Rb2Li14Pb3O14 (space group Immm, no. 71), calculated at 300 K
functional: r2SCAN
third-order anharmonic force in classically sampled thermal configurations as a percent of the harmonic force: 20
percent of heat-carrying phonon scattering due to four-phonon processes: 14
Wigner coherence term as a percentage of total κL: 24

TcO3F (space group P21/c, no. 14), calculated at 300 K
functional: r2SCAN+rVV10
third-order anharmonic force in classically sampled thermal configurations as a percent of the harmonic force: 13

Na4BiIn3S8 (space group R-3m, no. 166), calculated at 300 K
functional: r2SCAN
third-order anharmonic force in classically sampled thermal configurations as a percent of the harmonic force: 21
percent of heat-carrying phonon scattering due to four-phonon processes: 7

Mg3Se2S (space group Immm, no. 71), calculated at 300 K
functional: r2SCAN
third-order anharmonic force in classically sampled thermal configurations as a percent of the harmonic force: 19
percent of heat-carrying phonon scattering due to four-phonon processes: 11
Wigner coherence term as a percentage of total κL: 4

Sc2VO4(AsO4) (space group I-4m2, no. 119), calculated at 600 K
functional: r2SCAN
third-order anharmonic force in classically sampled thermal configurations as a percent of the harmonic force: 20
percent of heat-carrying phonon scattering due to four-phonon processes: 19
Wigner coherence term as a percentage of total κL: 35

Ra2PbO4 (space group I4/mmm, no. 139), calculated at 300 K
functional: r2SCAN
third-order anharmonic force in classically sampled thermal configurations as a percent of the harmonic force: 18
percent of heat-carrying phonon scattering due to four-phonon processes: 15
Wigner coherence term as a percentage of total κL: 9

Fe2TiSi (space group Fm-3m), at 300 K
functional: r2SCAN
third-order anharmonic force in classically sampled thermal configurations as a percent of the harmonic force: 9
percent of heat-carrying phonon scattering due to four-phonon processes: 7
Wigner coherence term as a percentage of total κL: 0.00

ZnIn2Se4 (space group I-4), at 600 K
functional: r2SCAN+rVV10
third-order anharmonic force in classically sampled thermal configurations as a percent of the harmonic force: 27
percent of heat-carrying phonon scattering due to four-phonon processes: 18
Wigner coherence term as a percentage of total κL: 5

Sr4AlTaO8 (space group Cmmm), at 600 K
functional: r2SCAN
third-order anharmonic force in classically sampled thermal configurations as a percent of the harmonic force: 19
percent of heat-carrying phonon scattering due to four-phonon processes: 15
Wigner coherence term as a percentage of total κL: 20

AgMg2AlS4 (space group I-42m), at 300 K
functional: r2SCAN
third-order anharmonic force in classically sampled thermal configurations as a percent of the harmonic force: 21
percent of heat-carrying phonon scattering due to four-phonon processes: 25
Wigner coherence term as a percentage of total κL: 5

B2 CoSi, calculated at 600 K
functional: r2SCAN
remark: These force constants put the top of the spectrum at 397 cm⁻¹, where frozen waves give 421, so the fit is doubtful
third-order anharmonic force in classically sampled thermal configurations as a percent of the harmonic force: 28
percent of heat-carrying phonon scattering due to four-phonon processes: 13
Wigner coherence term as a percentage of total κL: 3

GeTe (space group Pnma, no. 62), calculated at 300 K
functional: r2SCAN+rVV10
third-order anharmonic force in classically sampled thermal configurations as a percent of the harmonic force: 20
percent of heat-carrying phonon scattering due to four-phonon processes: 19
Wigner coherence term as a percentage of total κL: 2

chalcopyrite-ordered InGaAs2, calculated at 600 K
functional: r2SCAN+rVV10
third-order anharmonic force in classically sampled thermal configurations as a percent of the harmonic force: 24
percent of heat-carrying phonon scattering due to four-phonon processes: 18
Wigner coherence term as a percentage of total κL: 2

Ba4NiO6 (space group R-3c, no. 167), calculated at 600 K
functional: r2SCAN+U
third-order anharmonic force in classically sampled thermal configurations as a percent of the harmonic force: 23
percent of heat-carrying phonon scattering due to four-phonon processes: 9
Wigner coherence term as a percentage of total κL: 22

W3MoTe2Se6 (space group P-6m2, no. 187), calculated at 300 K
functional: r2SCAN+rVV10
third-order anharmonic force in classically sampled thermal configurations as a percent of the harmonic force: 13
percent of heat-carrying phonon scattering due to four-phonon processes: 2
Wigner coherence term as a percentage of total κL: 0.00

Cd2OSe (space group I-42d, no. 122), calculated at 300 K
functional: r2SCAN
third-order anharmonic force in classically sampled thermal configurations as a percent of the harmonic force: 26
percent of heat-carrying phonon scattering due to four-phonon processes: 19
Wigner coherence term as a percentage of total κL: 4

SrCaGe (space group Pnma), at 300 K
functional: r2SCAN
third-order anharmonic force in classically sampled thermal configurations as a percent of the harmonic force: 18
percent of heat-carrying phonon scattering due to four-phonon processes: 10
Wigner coherence term as a percentage of total κL: 8

ScIn2CrO6 (space group R3), at 300 K
functional: r2SCAN+U
third-order anharmonic force in classically sampled thermal configurations as a percent of the harmonic force: 15
percent of heat-carrying phonon scattering due to four-phonon processes: 4
Wigner coherence term as a percentage of total κL: 2

BiF3 (space group Pnma), at 300 K
functional: r2SCAN
third-order anharmonic force in classically sampled thermal configurations as a percent of the harmonic force: 18
percent of heat-carrying phonon scattering due to four-phonon processes: 13
Wigner coherence term as a percentage of total κL: 32

AuSeO4 (space group P-1), at 300 K
functional: r2SCAN+rVV10
third-order anharmonic force in classically sampled thermal configurations as a percent of the harmonic force: 17

ZnBeTe2 (space group Pmn21, no. 31), calculated at 300 K
functional: r2SCAN+rVV10
third-order anharmonic force in classically sampled thermal configurations as a percent of the harmonic force: 20
percent of heat-carrying phonon scattering due to four-phonon processes: 11
Wigner coherence term as a percentage of total κL: 0.00

Ba6SrZr(BO3)6 (space group R-3, no. 148), calculated at 600 K
functional: r2SCAN
third-order anharmonic force in classically sampled thermal configurations as a percent of the harmonic force: 20
percent of heat-carrying phonon scattering due to four-phonon processes: 17
Wigner coherence term as a percentage of total κL: 46

ZnInAlTe4 (space group I-4, no. 82), calculated at 600 K
functional: r2SCAN+rVV10
third-order anharmonic force in classically sampled thermal configurations as a percent of the harmonic force: 27
percent of heat-carrying phonon scattering due to four-phonon processes: 16
Wigner coherence term as a percentage of total κL: 4

SrV2O5 (space group Pmmn, no. 59), calculated at 600 K
functional: r2SCAN+U
third-order anharmonic force in classically sampled thermal configurations as a percent of the harmonic force: 22
percent of heat-carrying phonon scattering due to four-phonon processes: 11
Wigner coherence term as a percentage of total κL: 11